Computed values

Q: What does r²SCAN give for Mo4ZnAlC2 (P-6m2)?
A: The unit cell volume is 105.6 Å³ and the number of atoms in the cell is 8.

Task: estimate the r2SCAN+rVV10 result for La$_4$CdNiO$_4$ (Cmmm).
Answer: conventional cell volume (20 atoms) 428.5 Å³ and volume per atom 21.42 Å³